Simulation summary

r2SCAN meta-GGA run on CsSb(PO4)2 in P-3 finished: electrons per atom (filled shells, Cs 5p) = 6.0, band centre from the valence band top (filled shells, Cs 5p) = -5.07 eV, electrons per atom (filled shells, Sb 5s) = 0.7, band centre from the valence band top (filled shells, Sb 5s) = -10.13 eV, electrons per atom (filled shells, Sb 5p) = 1.1, band centre from the valence band top (filled shells, Sb 5p) = -6.88 eV
HSE06 hybrid DFT run on V3LaBa3O12 in Cm finished: computed band gap with spin-orbit coupling = 4.97 eV